Simulation summary

Crystal; Space group; Functional; Remark; Result
SiBiTe3; P-31m; HSE06+D3; -; "cell volume 339.3 Å³; number of atoms in the cell 10; volume per atom 33.93 Å³"
FePt4; I4/m; MACE-MPA-0 (machine-learned potential); -; "cell volume 150.5 Å³; number of atoms in the cell 10"
Zn2SeTe; P3m1; DFT-LDA; -; unit cell volume (12 atoms) 294.7 Å³
V6Cr5Ir; Immm; r2SCAN meta-GGA; -; cell volume (Z = 2) 308.6 Å³
Ba2CeTi3H3O6; P63/mmc; r2SCAN meta-GGA; -; "unit-cell volume (Z = 2) 384.6 Å³; volume per atom 12.82 Å³"
NaHf2AsS3; P-1; r2SCAN meta-GGA; -; "unit-cell volume 332.1 Å³; number of atoms in the cell 14"
Pb2GeSn; P3m1; DFT (PBE); -; "unit cell volume 293.8 Å³; number of formula units Z 2; volume per atom 36.73 Å³"
Y5Ir2Te2; Cmce; r²SCAN+rVV10; -; "unit cell volume 930.2 Å³; number of atoms in the cell 36; volume per atom 25.84 Å³"
InNbO4; P2/c; CHGNet 0.3.0 (machine-learned potential); -; "volume of the unit cell 151.8 Å³; number of formula units Z 2"
VAu2; Cmcm; MACE-MPA-0 (a learned potential that was trained on PBE), at its own relaxed structure and not DFT's; in space group I4/mmm; "unit cell volume (Z = 4) 200.9 Å³; volume per atom 16.74 Å³"
MnAu3Zn5; P63/mcm; r2SCAN meta-GGA; -; "unit cell volume 278.8 Å³; number of atoms in the cell 18"
4H-ZnS; P63mc; DFT (PBEsol); -; "unit-cell volume 153.9 Å³; number of atoms in the cell 8"